Simulation summary

* beta-Si3N4 (P63/m): r²SCAN+rVV10 net magnetic moment per f.u. 0.00 μB
* K2Cd3Br8 (R-3m): r²SCAN+rVV10 total spin moment 0.00 μB per formula unit
* Mg2Mn2NiAs3 (P63/mmc): r2SCAN net magnetic moment per f.u. 0.00 μB
* SnCu3Hf4O12 (Im-3): PBEsol (remark: another spin order may be lower) magnetic moment per formula unit 3.0 μB
* Pb15TaTe24 (P1): r²SCANh magnetic moment 1.00 μB per formula unit
* K2NiF4-type Sr2CoO4: r²SCAN+U (remark: the magnetic order is undecided) net moment 0.00 μB/formula unit
* TaMoO4 (I41md): r²SCAN+U magnetic moment 1.00 μB per formula unit
* WNi3P2 (P21/m): PBE magnetic moment 0.00 μB per formula unit
* Zn4BeS5 (I-4): r²SCAN+rVV10 total spin moment per formula unit 0.00 μB
* BaRu2O5F2 (C2): HSE06 magnetic moment 0.00 μB/formula unit
* Nd2CuO4 (I4/mmm): HSE06 (remark: doubtful; other calculations of this phase find no net moment) total moment μ_tot 5.00 μB per formula unit
* CdZn(NH2)F3 (P21): HSE06 net magnetic moment 0.00 μB per formula unit
* Ge2VPS5 (P3m1): rVV10 (remark: another spin order may be lower) total spin moment per formula unit 1.82 μB
* LiNi3O4 (Cmmm): HSE06 magnetic moment per formula unit 1.00 μB
* TiTa4Re11 (Pm-3m): r2SCAN net magnetic moment 0.00 μB per formula unit
* MgAu6Sb (Fm-3m): r²SCAN+rVV10 total magnetic moment 0.00 μB per formula unit
* CuPt-ordered Ga2AsP (R3m): r2SCAN net moment 0.00 μB/formula unit
* GeAs2Te4 (R-3m): HSE06+D3 total magnetic moment 0.00 μB/formula unit
* MnPd3Ag2 (Cmmm): r2SCAN total spin moment per formula unit 0.00 μB
* YCr6P4 (P-6m2): r2SCAN total spin moment per formula unit 0.00 μB
* YBi22MoAs8Te24 (Cm): r²SCAN+rVV10 (remark: the magnetic order is undecided) magnetic moment per formula unit 3.00 μB
* Ca3Pt (P63/mmc): r2SCAN total spin moment 0.00 μB/formula unit
* CuSnF6 (R-3): revPBE (remark: another spin order may be lower) magnetic moment 1.00 μB per formula unit
* BiAlCrO6 (P42nm): r2SCAN net moment 0.00 μB/formula unit
* Ga4Ge2O8(OH)F3 (Pc): r2SCAN net moment 0.00 μB/formula unit
* InVO3 (Pnma): r²SCAN+U (remark: the magnetic order is undecided) net moment 0.00 μB/formula unit
* NaP (P212121): r²SCAN+rVV10 magnetic moment 0.00 μB per formula unit
* LiSc2Cl6 (C2/c): r2SCAN total magnetic moment per formula unit 0.00 μB
* Mg3Mn3(AsO4)4 (P21/c): r²SCAN+U magnetic moment 0.00 μB/formula unit
* β-MnO2 (P42/mnm): r²SCAN+rVV10 magnetic moment 0.00 μB per formula unit
* Ag2S (Cmcm): HSE06 total spin moment per formula unit 0.00 μB
* Sr2Ga3 (Cmcm): r2SCAN magnetic moment per formula unit 0.00 μB